Within r2SCAN, harmonic, cubic ThBa6O8 [No. 225] is found to have a ratio of the lowest phonon gap's upper edge to its lower (1 if there is no gap) by r2SCAN of 1.16, a zero-point energy by r2SCAN of 35.2 meV per atom and a vibrational entropy at 298 K by r2SCAN of 504 J/(mol K). orthorhombic CoFeMn2Ba2P4 [No. 21] was studied in PBEsol+DMFT, where its electronic heat capacity coefficient γ equals 23.14 mJ/(mol K²). tetragonal AlInAu2La [No. 129] was studied in r2SCAN, where its energy above hull equals 0.0 meV/atom, its cohesive energy equals 4.14 eV/atom, its states at Fermi level equals 0.58 per eV per atom, its unenhanced Sommerfeld coefficient equals 6.85 mJ/(mol K²), its density equals 10.03 g/cm³ and its formation energy with spin-orbit coupling equals -0.812 eV/atom. Within PBEsol, quasi-harmonic to first order, at constant pressure, with the electrons' part, if any, cubic Zr2Nd2O7 [No. 227] is found to have a heat capacity at constant pressure at 300 K by PBEsol of 228 J/(mol K). When Zr2Nd2O7 (Fd-3m) is measured, the heat capacity is 223.39 J/(mol K) (298 K).